DFT results

Q: What does r2SCAN and r2SCAN+rVV10 give for monoclinic InSbSe (Cm) (remark: signs depend on the cell's orientation)?
A: The ionic contribution to the electro-optic coefficient r<sub>33</sub> is -1.35 pm/V, the ionic contribution to the electro-optic coefficient r<sub>11</sub> is -3.20 pm/V, the ionic contribution to the electro-optic coefficient r<sub>13</sub> is -1.29 pm/V, the ionic contribution to the electro-optic coefficient r<sub>31</sub> is -1.66 pm/V, the ionic contribution to the electro-optic coefficient r<sub>51</sub> is -0.92 pm/V and the ionic contribution to the electro-optic coefficient r<sub>53</sub> is -0.56 pm/V.

Q: What does r2SCAN+rVV10 give for Cd2Sb3Br (C2/c)?
A: The V<sub>zz</sub> at the Cd nucleus is -13.0 ×10²¹ V/m², the asymmetry parameter η of the Cd EFG tensor is 0.35, the V<sub>zz</sub> at the Br nucleus is -16.5 ×10²¹ V/m², the asymmetry parameter η of the Br EFG tensor is 0.12, the Br quadrupolar coupling constant C<sub>Q</sub> (absolute value) is 123 MHz and the highest NQR transition frequency for Br is 61.7 MHz.

Task: estimate the r2SCAN+rVV10 result for face-centered cubic Al(100) on tetragonal ZnGa<sub>2</sub>S<sub>4</sub>(100).
Answer: minimum distance across the interface d<sub>min</sub> 2.24 angstrom and dipole-induced potential shift at the interface -1.06 eV

Q: What does r2SCAN-L give for tetragonal KTiF<sub>2</sub>Cl<sub>2</sub> (P4/mmm)?
A: The formation energy from the elements is -2.69 eV/atom.